DFT results

According to r2SCAN, VIr (space group Cmmm) has a Drude plasma energy ħΩ_p of 3.43 eV, a √⟨v_F²⟩ of 3.37 ×10⁵ m/s, a ρ0 × λ of 14.9 ×10⁻¹⁶ Ω m², a smallest principal plasma frequency of 2.86 eV, a maximum Drude plasma frequency of 4.07 eV and a ρ0λ along the best axis of 10.3 ×10⁻¹⁶ Ω m².

According to r2SCAN+rVV10, Y4OsCl4 (space group C2/c) has a volume per atom of 25.9 Å³/atom.

According to r2SCAN+rVV10, C10H16ClCuN4S2 (space group C2/c) has an electron DOS mass mde of 4.4 m0, an effective density of states in the conduction band at 300 K of 2.3e+20 cm⁻³, a spacing of the two lowest CBs of 0.03 eV, a hole effective mass mh* of 31 m0, a valence-band density-of-states effective mass of 17 m0 and an effective valence band density of states (300 K) of 1.8e+21 cm⁻³.

At the rev-vdW-DF2 level, Cu2ZnSiS2Se2 (space group Fmm2) (at 6 GPa) shows a volume per atom of 18.4 Å³/atom.

According to r2SCAN, Ti2W7N10 (space group P4/mmm) has a G-modulus of 231 GPa and a Young's modulus of 567 GPa.

At the LDA level, B2AsN (space group P-4m2) (at 8 GPa) shows a lowest zone-center optical phonon frequency (negative if imaginary) of 308.2 cm⁻¹.

According to HSE06+SOC, the junction between Al0.625Ga0.375N and GaN, pseudomorphic on GaN(0001) has an electron barrier from the first layer into the second layer of -0.726 eV, a calculated bandgap of the first layer of 4.310 eV and a calculated bandgap of the second layer of 3.223 eV.

At the r2SCAN+U level, MnSeO4 (manganese selenate) (space group Cmcm) (at 600 K) shows a cubic anharmonic force as a percentage of the harmonic force at classical thermal displacements of 21, a percent of heat-carrying phonon scattering due to four-phonon processes of 15 and a Wigner coherence term as a percentage of total κL of 18.

At the r2SCAN level, YVPd6 (space group P4/mmm) shows a volume per atom of 15.8 Å³/atom.

At the r2SCAN level, Sc3Ir4Al (space group Pmmm) shows an absorptive part of the interband relative permittivity at 3 eV of 9.5 and an absorptive part of the interband relative permittivity at 5 eV of 17.

According to r2SCAN, Eu2Pt7 (space group P6_3/mmc) has a volume per atom of 18.7 Å³/atom.

At the r2SCAN+rVV10 level, Cs3Nb2Cl9 (space group P6_3/mmc) shows an average on-site force constant of Cs of 28 N/m, an average on-site force constant of Nb of 281 N/m and an average on-site force constant of Cl of 76 N/m.

At the HSE06 level, BaZnIn3 (space group I-4m2) shows a volume per atom of 28.2 Å³/atom.

At the r2SCAN+rVV10 level, 1L-PtTe2 supported on Td-MoTe2 shows a work of adhesion W_adh for rigid separation of 0.257 J/m², an interlayer distance of 3.521 angstrom, a work function Φ of the contact of 4.813 eV and a shift of the vacuum level caused by the 2D overlayer of -0.050 eV.

At the HSE06 level, a Ca10Al6Ge9(01-12) slab (space group R-3m) (outermost layer Al, subsurface Ge, from the bulk band edges) shows a surface EA of 3.24 eV.

According to r2SCAN+D3(BJ)-ATM, a neutral vacancy on the Ga sublattice (V_Ga) (site 2 of 5) in InGa5AlAs7 (space group R3m) (42-atom cell) (remark: doubtful: the moment doesn't fit the electron count, so bands are partly filled on this k-mesh) has a net spin magnetization integrated over the cell of 1.424 μ_B and a max. atomic spin moment ms of 0.208 μ_B.